Computed values

When the (10-11) surface of epsilon-In₂S₃ (terminated by S over In) is calculated with r2SCAN meta-GGA, the filled surface states above valence top is 0.34 eV and the tensile surface stress averaged over directions is 1.3 N/m.

We ran r2SCAN meta-GGA on the (10-10) surface of Dy2O2(CN2) [P-3m1] (ending in half a plane of CN2 over DyO) (remark: 4f levels left out) and found that its filled surface states above valence top is 0.53 eV, its empty surface states below conduction bottom is 0.67 eV and its tensile surface stress averaged over directions is -0.1 N/m.

When the (111) surface of SrSe₂F₁₀ [C2/c] (terminated by F over a half-occupied layer of F, F (out of SeF₂), a half-occupied layer of F, a half-occupied layer of F, SeF (out of SeF₂), a half-occupied layer of F, Se and Sr) is calculated with r2SCAN+rVV10, the filled surface states above valence top is 0.70 eV and the tensile surface stress averaged over directions is 0.1 N/m.

When the (100) surface of α'-Sr₂SiO₄ (terminated by a half-occupied layer of Sr₂O₂ over Sr, O, 2 O, Si, Si, 2 O, O, Sr and Sr₂O₂) is calculated with r2SCAN meta-GGA, the filled surface states above valence top is 0.14 eV, the empty surface states below conduction bottom is 1.77 eV and the tensile surface stress averaged over directions is 0.6 N/m.

We ran r2SCAN meta-GGA on the (110) surface of BaFeN₂ [Cmce] (terminated by BaN over N) and found that its filled surface states above valence top is 0.11 eV and its tensile surface stress averaged over directions is 0.1 N/m.

When the (001) surface of β-HfMo2O8 [C2/c] (ending in O over O and O) is calculated with r2SCAN meta-GGA, the filled surface states above valence top is 0.17 eV and the tensile surface stress averaged over directions is 2.3 N/m.

We ran r2SCAN meta-GGA on the (001) surface of CaCO₃ [P-1] (terminated by O over O and CaC) and found that its filled surface states above valence top is 0.27 eV and its tensile surface stress averaged over directions is 1.3 N/m.

We ran r2SCAN meta-GGA on the (100) surface of YWN₃ [Ama2] (terminated by YWN₃ over YWN₃) and found that its filled surface states above valence top is 0.18 eV and its tensile surface stress averaged over directions is 1.7 N/m.

We ran r2SCAN+U on the (31-1) surface of Rb₂LiVCl₆ [C2/m] (terminated by 2 Cl over Rb₂LiVCl₂) and found that its filled surface states above valence top is 0.17 eV and its tensile surface stress averaged over directions is 0.0 N/m.

We ran r2SCAN meta-GGA on the (01-12) surface of SrGeF₆ [R-3] (terminated by F over 2 F) and found that its filled surface states above valence top is 0.30 eV and its tensile surface stress averaged over directions is 0.2 N/m.

When the (100) surface of orthorhombic LaFeO₃ [Pnma] (terminated by 2 O over La) is calculated with r2SCAN+U, the filled surface states above valence top is 0.14 eV and the tensile surface stress averaged over directions is 1.3 N/m.

When the (210) surface of Ba₂ZrTiO₆ [Fm-3m] (terminated by a half-occupied layer of Ba₂O₂ over ZrTiO₄) is calculated with r2SCAN meta-GGA, the filled surface states above valence top is 0.19 eV and the tensile surface stress averaged over directions is -0.1 N/m.

We ran r2SCAN meta-GGA on the (100) surface of AgBF₄ [Pnma] (terminated by F over 2 F (out of 3 F), B, F (out of 3 F), Ag and F) and found that its filled surface states above valence top is 0.32 eV and its tensile surface stress averaged over directions is 0.1 N/m.

When the (11-20) surface of KPO₂NH [R-3] (terminated by K over O) is calculated with r2SCAN meta-GGA, the filled surface states above valence top is 0.28 eV and the tensile surface stress averaged over directions is 0.1 N/m.

When the (71-1) surface of Ga₄TiO₈ [C2/m] (terminated by Ga₄TiO₈ over Ga₄TiO₈) is calculated with r2SCAN meta-GGA, the filled surface states above valence top is 0.78 eV and the tensile surface stress averaged over directions is -1.2 N/m.

We ran r2SCAN meta-GGA on the (110) surface of chalcopyrite ZnSiN₂ (terminated by N over ZnSi) and found that its filled surface states above valence top is 0.44 eV, its empty surface states below conduction bottom is 0.46 eV and its tensile surface stress averaged over directions is -0.2 N/m.